Task: estimate the r²SCAN result for MgMnAl in Imma.
Answer: unit-cell volume 205.9 Å³ and number of formula units Z 4

Task: estimate the PBE+D3(BJ) result for PbMgSSe in P-6m2.
Answer: unit-cell volume (Z = 2) 254.2 Å³

Q: What does r²SCANh give for Ag4(SO4)Te in P213?
A: The volume of the conventional unit cell is 669.6 Å³ and the number of formula units Z is 4.

Task: estimate the MACE-MPA-0 (machine-learned potential) result for Ni6AlBi in Pmm2.
Answer: unit cell volume 101.0 Å³ and number of formula units Z 1

Task: estimate the GGA-PBEsol result for Zr3O in P6322.
Answer: cell volume V 139.3 Å³, number of atoms in the cell 8 and volume per atom 17.41 Å³

Task: estimate the GGA-PBEsol result for RbAuI4O12 in C2.
Answer: volume of the unit cell 577.6 Å³ and number of formula units Z 2

Task: estimate the HSE result for mullite-type PbAlO(BO3).
Answer: unit cell volume 327.3 Å³ and number of formula units Z 4

Q: What does MACE-MPA-0 (machine-learned potential) give for ordered Sc0.4Ga0.6N in Imm2?
A: The unit cell volume is 256.5 Å³, the number of atoms in the cell is 20 and the volume per atom is 12.83 Å³.

Task: estimate the GGA-PBE result for SrAl2S4 in I-4.
Answer: unit cell volume 348.3 Å³, number of atoms in the cell 14 and volume per atom 24.88 Å³

Task: estimate the rev-vdW-DF2 result for h-BN in P63/mmc.
Answer: cell volume V (4 atoms) 35.97 Å³

Task: estimate the r²SCAN result for Heusler LaAu2In in Fm-3m.
Answer: cell volume V 373.4 Å³ and number of atoms in the cell 16

Q: What does r²SCAN give for Li3InV2O8 in C2/m?
A: The cell volume V (28 atoms) is 315.0 Å³.

Q: What does r²SCAN give for Sc3CoAl in C2/m?
A: The cell volume V (20 atoms) is 382.4 Å³.

Q: What does r²SCAN give for AcPtIn2 in Cmcm?
A: The cell volume V (16 atoms) is 408.3 Å³ and the volume per atom is 25.52 Å³.

Task: estimate the r²SCAN result for MgRh3B in Amm2.
Answer: cell volume 132.2 Å³, number of formula units Z 2 and volume per atom 13.22 Å³

Q: What does GGA-PBEsol give for ordered CdS0.5Te0.5 in P3m1?
A: The cell volume (4 atoms) is 117.2 Å³.

Q: What does MACE-MPA-0 (machine-learned potential) give for La2Y2Ge2O in I4/mmm?
A: The conventional cell volume (Z = 2) is 343.1 Å³.

Q: What does GGA-PBEsol give for TaPd2Au6 in C2/m?
A: The volume of the conventional unit cell is 295.1 Å³ and the number of formula units Z is 2.

Task: estimate the N12 result for In3BAl2Sb6 in Pmm2.
Answer: cell volume V 352.9 Å³ and number of atoms in the cell 12

Q: What does r²SCAN give for Li3Mg in I4/mmm?
A: The conventional cell volume (Z = 2) is 160.4 Å³ and the volume per atom is 20.04 Å³.

Task: estimate the rigid-ion Morse (force field) result for Li2Si2O5 in Ccc2.
Answer: unit cell volume 415.7 Å³ and number of atoms in the cell 36

Q: What does PBE+D3(BJ) give for Mg2CaCl6 in C2/m?
A: The unit cell volume (Z = 2) is 427.6 Å³.

Q: What does PBE+D3(BJ) give for YCl in R-3m?
A: The volume of the unit cell (hexagonal axes) is 328.5 Å³, the number of formula units Z is 6 and the volume per atom is 27.38 Å³.

Task: estimate the PET-OMAD-S+D3(BJ) (machine-learned potential) result for Bi3SbS2Te4 in Pm.
Answer: cell volume V (Z = 1) 283.8 Å³ and volume per atom 28.38 Å³